Calculated properties

r²SCAN gives tetragonal NdMgSi2 (I41/amd) a phonon entropy Sph(50 K) of 8.4 J/(mol K), a phonon entropy Sph(100 K) of 32.8 J/(mol K), a phonon entropy Sph(200 K) of 78.8 J/(mol K), a phonon entropy Sph(298 K) of 112.8 J/(mol K), a phonon entropy Sph(600 K) of 178.8 J/(mol K) and a phonon entropy Sph(1000 K) of 228.8 J/(mol K).

r2SCAN+U gives cubic LiFe5O8 (P4332) a phonon entropy Sph(50 K) of 7 J/(mol K), a phonon entropy Sph(100 K) of 42 J/(mol K), a phonon entropy Sph(200 K) of 141 J/(mol K), a phonon entropy Sph(298 K) of 237 J/(mol K), a phonon entropy Sph(600 K) of 445 J/(mol K) and a phonon entropy Sph(1000 K) of 616 J/(mol K).

r²SCAN predicts that ZnInGaO4 (R3m) has a phonon entropy Sph(50 K) of 8.4 J/(mol K), a phonon entropy Sph(100 K) of 32.2 J/(mol K), a phonon entropy Sph(200 K) of 87.5 J/(mol K), a phonon entropy Sph(298 K) of 136.5 J/(mol K), a phonon entropy Sph(600 K) of 242.2 J/(mol K) and a phonon entropy Sph(1000 K) of 327.6 J/(mol K).

r²SCAN predicts that CaZnSiO4·H2O (Cc) has a phonon entropy Sph(50 K) of 8 J/(mol K), a phonon entropy Sph(100 K) of 35 J/(mol K), a phonon entropy Sph(200 K) of 98 J/(mol K), a phonon entropy Sph(298 K) of 152 J/(mol K), a phonon entropy Sph(600 K) of 278 J/(mol K) and a phonon entropy Sph(1000 K) of 386 J/(mol K).

r2SCAN+rVV10 predicts that rhombohedral ZnSnSbAs (R3m) has a phonon entropy Sph(50 K) of 27.2 J/(mol K), a phonon entropy Sph(100 K) of 65.6 J/(mol K), a phonon entropy Sph(200 K) of 122.4 J/(mol K), a phonon entropy Sph(298 K) of 159.6 J/(mol K), a phonon entropy Sph(600 K) of 228.0 J/(mol K) and a phonon entropy Sph(1000 K) of 278.4 J/(mol K).

r²SCAN gives behierite (TaBO4) a phonon entropy Sph(50 K) of 1.8 J/(mol K), a phonon entropy Sph(100 K) of 12.0 J/(mol K), a phonon entropy Sph(200 K) of 40.2 J/(mol K), a phonon entropy Sph(298 K) of 70.2 J/(mol K), a phonon entropy Sph(600 K) of 147.0 J/(mol K) and a phonon entropy Sph(1000 K) of 216.0 J/(mol K).

r²SCAN gives potassium dawsonite (KAl(CO3)(OH)2) a phonon entropy Sph(50 K) of 11 J/(mol K), a phonon entropy Sph(100 K) of 39 J/(mol K), a phonon entropy Sph(200 K) of 95 J/(mol K), a phonon entropy Sph(298 K) of 144 J/(mol K), a phonon entropy Sph(600 K) of 263 J/(mol K) and a phonon entropy Sph(1000 K) of 369 J/(mol K).

Measurements on Sm2O3 (Ia-3) find a standard entropy of 144.8 J/(mol K) (cubic, 298.15 K). r²SCAN predicts that bixbyite-type Sm2O3 has a phonon entropy Sph(50 K) of 8.5 J/(mol K), a phonon entropy Sph(100 K) of 30.5 J/(mol K), a phonon entropy Sph(200 K) of 77.0 J/(mol K), a phonon entropy Sph(298 K) of 115.0 J/(mol K), a phonon entropy Sph(600 K) of 193.5 J/(mol K) and a phonon entropy Sph(1000 K) of 255.5 J/(mol K).

r2SCAN+U predicts that tetragonal SnVO4 (I41md) has a phonon entropy Sph(100 K) of 21.0 J/(mol K), a phonon entropy Sph(200 K) of 63.0 J/(mol K), a phonon entropy Sph(298 K) of 102.0 J/(mol K), a phonon entropy Sph(600 K) of 190.2 J/(mol K) and a phonon entropy Sph(1000 K) of 262.2 J/(mol K).

r²SCAN predicts that orthorhombic ZnGaON (Pmc21) has a phonon entropy Sph(50 K) of 4.4 J/(mol K), a phonon entropy Sph(100 K) of 18.8 J/(mol K), a phonon entropy Sph(200 K) of 50.4 J/(mol K), a phonon entropy Sph(298 K) of 77.2 J/(mol K), a phonon entropy Sph(600 K) of 136.8 J/(mol K) and a phonon entropy Sph(1000 K) of 185.2 J/(mol K).

r²SCAN predicts that Ca2LaRuO6 (P-1) has a phonon entropy Sph(50 K) of 14 J/(mol K), a phonon entropy Sph(100 K) of 53 J/(mol K), a phonon entropy Sph(200 K) of 140 J/(mol K), a phonon entropy Sph(298 K) of 212 J/(mol K), a phonon entropy Sph(600 K) of 367 J/(mol K) and a phonon entropy Sph(1000 K) of 489 J/(mol K).

r²SCAN predicts that tetragonal AlTaO4 (I41md) has a phonon entropy Sph(50 K) of 4.8 J/(mol K), a phonon entropy Sph(100 K) of 18.6 J/(mol K), a phonon entropy Sph(200 K) of 56.4 J/(mol K), a phonon entropy Sph(298 K) of 93.6 J/(mol K), a phonon entropy Sph(600 K) of 179.4 J/(mol K) and a phonon entropy Sph(1000 K) of 250.8 J/(mol K).

r²SCAN gives inverse perovskite LiBaF3 a phonon entropy Sph(50 K) of 9.5 J/(mol K), a phonon entropy Sph(100 K) of 35.5 J/(mol K), a phonon entropy Sph(200 K) of 88.5 J/(mol K), a phonon entropy Sph(298 K) of 129.5 J/(mol K), a phonon entropy Sph(600 K) of 210.5 J/(mol K) and a phonon entropy Sph(1000 K) of 273.0 J/(mol K).

When TiS (P63/mmc) is measured, the standard entropy is 56.48 J/(mol K) (298 K). r²SCAN gives hexagonal TiS (P-6m2) a phonon entropy Sph(50 K) of 0.8 J/(mol K), a phonon entropy Sph(100 K) of 6.2 J/(mol K), a phonon entropy Sph(200 K) of 24.0 J/(mol K), a phonon entropy Sph(298 K) of 39.6 J/(mol K), a phonon entropy Sph(600 K) of 71.4 J/(mol K) and a phonon entropy Sph(1000 K) of 96.2 J/(mol K).

r²SCAN predicts that tetragonal PtAlO4 (I41md) has a phonon entropy Sph(50 K) of 2.4 J/(mol K), a phonon entropy Sph(100 K) of 13.8 J/(mol K), a phonon entropy Sph(200 K) of 48.0 J/(mol K), a phonon entropy Sph(298 K) of 82.8 J/(mol K), a phonon entropy Sph(600 K) of 166.2 J/(mol K) and a phonon entropy Sph(1000 K) of 237.6 J/(mol K).

r2SCAN+U+rVV10 gives Cs2NaVCl6 (Fm-3m) a phonon entropy Sph(50 K) of 62 J/(mol K), a phonon entropy Sph(100 K) of 158 J/(mol K), a phonon entropy Sph(200 K) of 298 J/(mol K), a phonon entropy Sph(298 K) of 390 J/(mol K), a phonon entropy Sph(600 K) of 560 J/(mol K) and a phonon entropy Sph(1000 K) of 686 J/(mol K).